Task: estimate the WC result for tetragonal CsO2 in #139.
Answer: unit-cell volume 131.9 Å³ and number of atoms in the cell 6

Q: What does r2SCAN+D4 give for GaOF in #33?
A: The unit-cell volume (Z = 4) is 120.5 Å³.

Task: estimate the AM05 result for SrTe3 in #113.
Answer: unit-cell volume (Z = 2) 250.9 Å³

Q: What does PET-MAD-S 1.6+D3(BJ) (machine-learned potential) give for SnCaSe2 in #123?
A: The unit-cell volume is 105.3 Å³, the number of formula units Z is 1 and the volume per atom is 26.33 Å³.

Q: What does GGA-PBEsol give for ZnPd3Ca4 in #25?
A: The unit-cell volume (8 atoms) is 186.8 Å³ and the volume per atom is 23.35 Å³.

Q: What does GGA-PBEsol give for AlHfAs in #129?
A: The unit-cell volume (Z = 2) is 109.0 Å³.

Q: What does r2SCAN+rVV10 give for IrBeSbSe2 in #29?
A: The unit-cell volume is 376.8 Å³ and the number of atoms in the cell is 20.

Task: estimate the r²SCAN result for Ba3Ti3O12B2 in #189.
Answer: unit-cell volume (Z = 1) 255.6 Å³

Task: estimate the HSE result for ordered Sc0.25Al0.75N in #156.
Answer: unit-cell volume (8 atoms) 86.88 Å³

Task: estimate the r2SCAN+rVV10 result for Sr4N2Te in R-3m.
Answer: unit-cell volume (hexagonal axes, Z = 3) 587.8 Å³ and volume per atom 27.99 Å³

Task: estimate the r²SCAN result for rhombohedral NbKO3 in #160.
Answer: unit-cell volume (hexagonal axes, 15 atoms) 195.1 Å³

Task: estimate the r²SCAN result for A15 OsMo3.
Answer: unit-cell volume (Z = 2) 122.7 Å³ and volume per atom 15.34 Å³

Task: estimate the r2SCAN+D3(BJ)-ATM result for Bi2Ga2Pt4ZrHf3 in #5.
Answer: unit-cell volume 502.6 Å³ and number of formula units Z 2

Q: What does r²SCAN give for ordered Ga0.5Al1.5O3 in #148?
A: The unit-cell volume (hexagonal axes) is 277.7 Å³ and the number of atoms in the cell is 30.

Q: What does r²SCAN give for Cu4In3Sn3 in P3m1?
A: The unit-cell volume is 201.2 Å³, the number of formula units Z is 1 and the volume per atom is 20.12 Å³.

Q: What does r²SCAN give for CaGeO3 in #14?
A: The unit-cell volume is 538.8 Å³, the number of atoms in the cell is 40 and the volume per atom is 13.47 Å³.

Q: What does GGA-PBE give for Sn2Si2CGe3 in #25?
A: The unit-cell volume is 177.8 Å³ and the number of formula units Z is 1.

Task: estimate the r²SCAN result for Al3SbTe3 in #160.
Answer: unit-cell volume (hexagonal axes) 651.6 Å³ and number of atoms in the cell 21

Task: estimate the PBE+U result for Sn2Eu5P6 in #55.
Answer: unit-cell volume (26 atoms) 689.0 Å³

Task: estimate the GGA-PBEsol result for IrCo2Ga3 in P4/mmm.
Answer: unit-cell volume 73.54 Å³, number of formula units Z 1 and volume per atom 12.26 Å³

Task: estimate the r²SCAN result for WTa2TiP4 in #25.
Answer: unit-cell volume 122.1 Å³, number of formula units Z 1 and volume per atom 15.26 Å³

Q: What does r²SCAN give for Pd2Zr6O in #14?
A: The unit-cell volume (18 atoms) is 347.8 Å³ and the volume per atom is 19.32 Å³.

Q: What does r2SCAN+rVV10 give for U3AgCs2Se8 in #8?
A: The unit-cell volume (Z = 2) is 999.0 Å³.

Task: estimate the GGA-PBEsol result for Ni2AsSb in P-6m2.
Answer: unit-cell volume 61.59 Å³, number of atoms in the cell 4 and volume per atom 15.40 Å³